First-principles data

SevenNet-0 (machine-learned potential) predicts that Co2PdPt [C2/m] has a cell volume V (8 atoms) of 108.0 Å³.
LDA gives CuCd [Amm2] a cell volume V of 64.43 Å³ and a number of formula units Z of 2.
PBEsol predicts that Ag2BeGeO4 [I-4] has a cell volume V (Z = 2) of 186.4 Å³.
r²SCAN gives PtV3Hf2 [R-3m] a cell volume V (hexagonal axes, 18 atoms) of 292.7 Å³.
r²SCAN+D3(BJ) predicts that BiBaAsO6 [P312] has a cell volume V (Z = 1) of 138.0 Å³.
vdW-DF3-opt1 predicts that Sn3Si2 [R-3m] has a cell volume V (hexagonal axes, 30 atoms) of 865.9 Å³ and a volume per atom of 28.86 Å³.
r²SCAN predicts that ReHf [Pm-3m] has a cell volume V of 34.70 Å³ and a number of atoms in the cell of 2.
HSE06 predicts that distorted-rutile niobium(IV) oxide [I41/a] has a cell volume V of 1116 Å³ and a number of atoms in the cell of 96.
r²SCAN predicts that Cd3MgS2Te2 [Pmm2] has a cell volume V of 235.1 Å³ and a number of formula units Z of 1.
revPBE+D3(BJ) predicts that PdF2-type magnesium difluoride has a cell volume V (12 atoms) of 127.3 Å³.
PBEsol predicts that CO2 (carbon dioxide) [P6322] has a cell volume V of 104.5 Å³, a number of atoms in the cell of 12 and a volume per atom of 8.712 Å³.
LDA predicts that B8 aluminium arsenide has a cell volume V of 70.73 Å³ and a number of formula units Z of 2.
r²SCAN+D3(BJ) predicts that 1T-titanium(IV) sulfide has a cell volume V of 57.15 Å³ and a number of formula units Z of 1.
PBEsol gives BaMoSe4 [I41/a] a cell volume V (Z = 4) of 736.8 Å³.
r²SCAN+SOC predicts that WN (tungsten mononitride) [I41md] has a cell volume V of 81.34 Å³ and a number of formula units Z of 4.
GFN1-xTB (tight binding) gives zinc-blende GaP [F-43m] a cell volume V (8 atoms) of 180.3 Å³.